r2SCAN gives orthorhombic potassium platinum germanide K2Pt2Ge in C2221, No. 20 a density of 7.28 g/cm³, an energy above competing phases of -7 meV/atom, a cohesive energy of 3.79 eV/atom and a states at Fermi level of 0.37 per eV per atom.
r2SCAN+rVV10 gives amorphous Si63B37 oxynitride with 12% N (remark: a learned potential made the glass) a density of 2.153 g/cm³, a Young's modulus of 57.635 GPa, a mean coordination of the cations of 3.613, a mean bond length of 1.560 Å and a formation energy of -2.549 eV/atom.
r2SCAN+rVV10 predicts that hexagonal TiHSe in P-6m2, No. 187 has a density of 5.79 g/cm³, a cohesive energy of 4.14 eV/atom and a states at Fermi level of 0.561 per eV per atom.
r2SCAN+U predicts that orthorhombic gadolinium titanium molybdenum oxide GdTiMoO6 in Pna21, No. 33 has a density of 6.18 g/cm³ and an energy above competing phases of 18 meV/atom.